{"compound": "NaZn2(SeO3)2(OH)", "space_group": "Pnma", "method": "r2SCAN meta-GGA", "EFG Vzz (Na) [×10²¹ V/m²]": 0.47, "Na quadrupolar asymmetry parameter ηQ": 0.85, "abs(CQ) for Na [MHz]": 1.18, "maximum sodium nuclear quadrupole resonance (NQR) frequency [MHz]": 0.656, "EFG Vzz (H) [×10²¹ V/m²]": 4.31, "H quadrupolar asymmetry parameter ηQ": 0.02}
{"compound": "Sc2Ir5ZnSi2", "space_group": "P4/mbm", "method": "r2SCAN meta-GGA", "EFG Vzz (Sc) [×10²¹ V/m²]": 2.00, "Sc quadrupolar asymmetry parameter ηQ": 0.70, "abs(CQ) for Sc [MHz]": 10.6, "maximum scandium nuclear quadrupole resonance (NQR) frequency [MHz]": 2.16, "EFG Vzz (Zn) [×10²¹ V/m²]": 0.80, "Zn quadrupolar asymmetry parameter ηQ": 0.00}
{"compound": "YCoGa", "space_group": "C2/m", "method": "r2SCAN meta-GGA", "EFG Vzz (Y) [×10²¹ V/m²]": -4.52, "Y quadrupolar asymmetry parameter ηQ": 0.25, "EFG Vzz (Co) [×10²¹ V/m²]": 3.38, "Co quadrupolar asymmetry parameter ηQ": 0.25, "abs(CQ) for Co [MHz]": 34.4, "maximum cobalt nuclear quadrupole resonance (NQR) frequency [MHz]": 7.31}
{"compound": "ZrTiW", "space_group": "Imma", "method": "r2SCAN meta-GGA", "EFG Vzz (Zr) [×10²¹ V/m²]": 4.78, "Zr quadrupolar asymmetry parameter ηQ": 0.90, "abs(CQ) for Zr [MHz]": 20.4, "maximum zirconium nuclear quadrupole resonance (NQR) frequency [MHz]": 5.47, "EFG Vzz (Ti) [×10²¹ V/m²]": -2.78, "Ti quadrupolar asymmetry parameter ηQ": 0.83}